{"formula": "cubic Sc2Ni2S7", "sg": "Fd-3m", "xc": "MGGAC", "D(E) averaged from about 0.4 eV below to about 0.4 eV above E_F [states/eV per atom]": 0.272}
{"formula": "orthorhombic YTaB4", "sg": "Pbam", "xc": "r2SCAN", "volumetric mass density [g/cc]": 7.92, "E_hull (compound itself excluded from the hull) [meV per atom]": 97, "cohesive energy [eV/atom]": 6.83, "total density of states (TDOS) at E_F [per eV per atom]": 0.13}